Calculated properties

| crystal | space group | theory | computed QP gap E<sub>g</sub> (G₀W₀, no e–h interaction) [eV] |
|---|---|---|---|
| Y2P4O13 | C2/c | G0W0@r²SCAN, before the exciton | 8.91 |